Calculated properties

Fe6SiN2 (P-31m), at 15 gigapascals by PBEsol+DMFT -> coefficient of the T-linear term in the electronic heat capacity 62.865 mJ/(mol K²)
RuTa3 (Pm-3n) by PBEsol+DMFT -> coefficient of the T-linear term in the electronic heat capacity 6.240 mJ/(mol K²)
C15 Ni2Hf (Fd-3m) by PBEsol+DMFT -> coefficient of the T-linear term in the electronic heat capacity 4.536 mJ/(mol K²)
PtMn2Cr (P4/mmm) by PBEsol+DMFT -> coefficient of the T-linear term in the electronic heat capacity 38.456 mJ/(mol K²)
MoTi4HfSi4 (P4/m) by PBEsol+DMFT -> coefficient of the T-linear term in the electronic heat capacity 12.50 mJ/(mol K²)
NbTa5As2P4 (P1) by PBEsol+DMFT -> coefficient of the T-linear term in the electronic heat capacity 0.65 mJ/(mol K²)
NbRuCoGa (F-43m), on the lattice of NbRuCoAl by PBEsol+DMFT -> coefficient of the T-linear term in the electronic heat capacity 21.416 mJ/(mol K²)
BeCuSe2 (I-42d), -0.5% uniaxial deformation along [110] by PBEsol+DMFT -> coefficient of the T-linear term in the electronic heat capacity 7.960 mJ/(mol K²)
CoLaSrH6(110) surface (F-43m), d_slab = 5.1 Å by PBEsol+DMFT -> coefficient of the T-linear term in the electronic heat capacity 10.818 mJ/(mol K²)
MoSi2 (Cmcm) by PBEsol+DMFT -> coefficient of the T-linear term in the electronic heat capacity 2.838 mJ/(mol K²) [expt.: MoSi2 (I4/mmm): Sommerfeld coefficient = 0.57 mJ/(mol K²) (low-temperature specific heat)]
Ni3Fe2Mn2 (R3m), at 5 gigapascals by PBEsol+DMFT -> coefficient of the T-linear term in the electronic heat capacity 65.464 mJ/(mol K²)
gamma′-Co3Ta, under biaxial strain of +1.5% in the (001) plane, other dimensions fixed by PBEsol+DMFT -> coefficient of the T-linear term in the electronic heat capacity 12.504 mJ/(mol K²)
AuMo3 (Pm-3n) by PBEsol+DMFT -> coefficient of the T-linear term in the electronic heat capacity 7.708 mJ/(mol K²)
NiCo2Mo (I-4m2) by PBEsol+DMFT -> coefficient of the T-linear term in the electronic heat capacity 20.732 mJ/(mol K²)
hcp ruthenium metal (Ru) (P63/mmc) by PBEsol+DMFT -> coefficient of the T-linear term in the electronic heat capacity 2.184 mJ/(mol K²) [expt.: Sommerfeld coefficient = 3.1 mJ/(mol K²)]
BeCu3Se2Te2 (C2) by PBEsol+DMFT -> coefficient of the T-linear term in the electronic heat capacity 9.656 mJ/(mol K²)